Simulation summary

InMg₇ in Fm3̄m by SOGGA → unit cell volume 716.8 Å³, number of atoms in the cell 32
Ga₄Pt₃Ba in P4/mmm by DFT (LDA) → conventional cell volume (Z = 1) 152.1 Å³, volume per atom 19.01 Å³
AlB3P4 in P-43m by DFT-PBEsol → unit cell volume 109.5 Å³, number of formula units Z 1
Y2Co2Pd in I4/mmm by DFT-r2SCAN → unit cell volume (Z = 2) 192.4 Å³, volume per atom 19.24 Å³
PtCu3 in Pm-3m by DFT-r2SCAN → conventional cell volume 50.24 Å³, number of atoms in the cell 4, volume per atom 12.56 Å³
Mo₃AlN₅ in Cmc2₁ by DFT-r2SCAN → unit cell volume 733.0 Å³, number of atoms in the cell 72
InLa₄Te₃ in Pm3̄m by r²SCAN+rVV10 → cell volume (Z = 1) 272.7 Å³, volume per atom 34.09 Å³
Ca₄GeO₆ in R3̄c by DFT-r2SCAN → cell volume (hexagonal axes, Z = 6) 815.8 Å³
Li₇Pt in Fm3̄m by MACE-MPA-0 (machine-learned potential) → conventional cell volume (32 atoms) 508.6 Å³
Sn₄Fe₂RuIrSr₂ in C222 by DFT-r2SCAN (remark: doubtful) → cell volume (20 atoms) 451.6 Å³, volume per atom 22.58 Å³
CuAu₇ in Fm3̄m by SG4 → unit-cell volume 523.3 Å³, number of formula units Z 4
Zn₃MgS₄ in Cm by DFT-PBEsol → cell volume V 320.5 Å³, number of formula units Z 2, volume per atom 20.03 Å³
ScAlO3 perovskite in Pnma by vdW-DF2 → unit cell volume 197.8 Å³, number of formula units Z 4, volume per atom 9.890 Å³
NbTiZrN₃ in Imm2 by PET-OMAD-S (machine-learned potential) → unit cell volume 126.8 Å³, number of formula units Z 2
Mg₂B₃ in R3̄m by DFT-r2SCAN → conventional cell volume (hexagonal axes, 30 atoms) 322.2 Å³
Hg₃ZnTe₄ in P4̄3m by DFT-r2SCAN (remark: doubtful) → cell volume V 269.4 Å³, number of formula units Z 1
Sr4SeS3 in C2/m by r²SCAN+rVV10 → cell volume V (16 atoms) 447.8 Å³
AgPtO2 in P2/m by DFT-r2SCAN → unit cell volume 107.8 Å³, number of atoms in the cell 8, volume per atom 13.48 Å³
Rb2TlPt3Ir3B7N7Te12 in P3 by r²SCAN+rVV10 → unit cell volume (Z = 1) 726.9 Å³
TiIrGe in Pnma by HSE12 → conventional cell volume (Z = 4) 180.1 Å³
TiY₂SiO₇ in Cm by DFT-PBEsol → unit cell volume (Z = 2) 302.2 Å³
La23Mg4Ni7 in P63mc by DFT-r2SCAN → volume of the unit cell (Z = 2) 2032 Å³
SnCdSeTe in P3m1 by DFT-PBEsol → unit-cell volume 129.9 Å³, number of formula units Z 1
InPdYO₄ in I4mm by MACE-MPA-0 (machine-learned potential) → unit cell volume (14 atoms) 181.3 Å³